DFT results

formula	symmetry	method	result
MgYZn₂Ga	I-4m2	MACE-MPA-0 (machine-learned potential)	volume of the conventional unit cell 197.2 Å³; number of formula units Z 2; volume per atom 19.72 Å³
AuAs	Cmcm	DFT (r2SCAN)	unit cell volume (Z = 4) 172.8 Å³
fluorite-type SrCl₂	Fm-3m	r2SCANh	cell volume 342.2 Å³; number of atoms in the cell 12
BeZn₃Se₃S	R3m	DFT (PBEsol)	volume of the unit cell (hexagonal axes) 482.1 Å³; number of atoms in the cell 24; volume per atom 20.09 Å³